First-principles data

At the DFT-r2SCAN level, Ca4N2ClI in P-6m2 (at 8 GPa) shows a frequency of the lowest Γ-point optical mode (negative values denote imaginary frequencies) of 82.26 cm⁻¹.
At the DFT-PBEsol level, MgRh2In in P4/mmm shows a frequency of the lowest Γ-point optical mode (negative values denote imaginary frequencies) of 95.25 cm⁻¹, an ab-plane electron-phonon resistivity at 300 K of 4.275 μΩ·cm, a ρph(300 K) along c of 4.293 μΩ·cm, a λe-ph of 0.104 and an electron mean free path at 300 K of 31.50 nm.
At the MACE-MPA-0 (machine-learned potential) level, MoCoP in P-62m shows a frequency of the lowest Γ-point optical mode (negative values denote imaginary frequencies) of 114.0 cm⁻¹.
According to DFT-PBEsol, RhSn2 in Fm-3m (+1% biaxial strain in the (001) plane) has a frequency of the lowest Γ-point optical mode (negative values denote imaginary frequencies) of 136.7 cm⁻¹.
According to PET-OMat-S (machine-learned potential), Cu2GeSb2 in I-42d has a frequency of the lowest Γ-point optical mode (negative values denote imaginary frequencies) of -72.10 cm⁻¹.
At the DFT-r2SCAN level, Sr2AlNbO6 in Fm-3m (-0.5% biaxial strain in the (110) plane) shows a frequency of the lowest Γ-point optical mode (negative values denote imaginary frequencies) of 26.65 cm⁻¹, a mean clamped-ion dielectric constant of 4.238 and a directionally averaged long-wavelength refractive index of 2.059.
At the DFT-PBEsol level, KBiF4 in I41/amd shows a frequency of the lowest Γ-point optical mode (negative values denote imaginary frequencies) of -38.29 cm⁻¹, a mean clamped-ion dielectric constant of 2.834, a directionally averaged long-wavelength refractive index of 1.683 and a refractive index difference ne − no of 0.063.
According to EAM (force field), AgCu5 in Pmmm has a frequency of the lowest Γ-point optical mode (negative values denote imaginary frequencies) of 71.31 cm⁻¹.
At the DFT-r2SCAN level, Al4NP2As in Cm (on the lattice of Ga4NP2As) shows a frequency of the lowest Γ-point optical mode (negative values denote imaginary frequencies) of 104.2 cm⁻¹.
According to SevenNet-l3i5 (machine-learned potential), BaCrNiAs2 in I-4m2 (at 4 GPa) has a frequency of the lowest Γ-point optical mode (negative values denote imaginary frequencies) of 77.70 cm⁻¹.
According to DFT-r2SCAN, Sc2AgAl in P4/mmm has a frequency of the lowest Γ-point optical mode (negative values denote imaginary frequencies) of 115.8 cm⁻¹.
According to DFT-PBEsol, Nb3Zn2In in P4/mmm (on the lattice of Hf3Zn2In) has a frequency of the lowest Γ-point optical mode (negative values denote imaginary frequencies) of 74.57 cm⁻¹.
At the DFT-r2SCAN level, TiAl3-type Pd3In in I4/mmm (-1% biaxial strain in the (110) plane) shows a frequency of the lowest Γ-point optical mode (negative values denote imaginary frequencies) of 134.7 cm⁻¹.
According to DFT-PBEsol, In4P3Bi in P-43m (on the lattice of In4As3Bi) has a frequency of the lowest Γ-point optical mode (negative values denote imaginary frequencies) of 48.93 cm⁻¹.
According to PET-MAD-S 1.6 (machine-learned potential), NiAs-type TiSe in P63/mmc (+1% biaxial strain in the (11-20) plane) has a frequency of the lowest Γ-point optical mode (negative values denote imaginary frequencies) of 167.4 cm⁻¹.
According to DFT-PBEsol, CsNaSe in P4/nmm (on the lattice of RbNaSe) has a frequency of the lowest Γ-point optical mode (negative values denote imaginary frequencies) of 53.07 cm⁻¹, a mean clamped-ion dielectric constant of 4.338, a directionally averaged long-wavelength refractive index of 2.083 and a refractive index difference ne − no of 0.003.
According to DFT-r2SCAN, HfW2C2 in Immm (on the lattice of TiW2C2) has a frequency of the lowest Γ-point optical mode (negative values denote imaginary frequencies) of 156.1 cm⁻¹.
According to rVV10, ordered W0.25Mo0.75SeTe in P3m1 (+2.25% shear strain between [1-100] and [11-20]) has a frequency of the lowest Γ-point optical mode (negative values denote imaginary frequencies) of 14.79 cm⁻¹.
At the BEEF-vdW level, SnSb2Te4 in R-3m (+2.4% biaxial strain in the (0001) plane) shows a frequency of the lowest Γ-point optical mode (negative values denote imaginary frequencies) of -25.35 cm⁻¹.
According to DFT-PBEsol, CuAgIn2S4 in I-4 has a frequency of the lowest Γ-point optical mode (negative values denote imaginary frequencies) of 49.40 cm⁻¹.
According to PET-OMat-S (machine-learned potential), LuTaSe4 in P2/c (-3% uniaxial strain along [010], other dimensions held) has a frequency of the lowest Γ-point optical mode (negative values denote imaginary frequencies) of 45.42 cm⁻¹.
At the DFT-PBEsol level, Sr4PbS5 in I4/mmm shows a frequency of the lowest Γ-point optical mode (negative values denote imaginary frequencies) of 39.10 cm⁻¹, a mean clamped-ion dielectric constant of 6.599, an isotropic average of the lattice thermal conductivity tensor at 300 K of 3.379 W m-1 K-1, a phonon thermal conductivity perpendicular to the c-axis at 300 K of 4.243 W m-1 K-1, an orientation-averaged phonon thermal conductivity at 300 K for isotopically pure material of 3.397 W m-1 K-1 and a directionally averaged long-wavelength refractive index of 2.569.
At the SevenNet-0 (machine-learned potential) level, C49-TiSi2 (+2% biaxial strain in the (100) plane, other dimensions held) shows a frequency of the lowest Γ-point optical mode (negative values denote imaginary frequencies) of 111.4 cm⁻¹.
At the DFT-r2SCAN level, MgGa2Se4 in Fd-3m shows a frequency of the lowest Γ-point optical mode (negative values denote imaginary frequencies) of 57.35 cm⁻¹.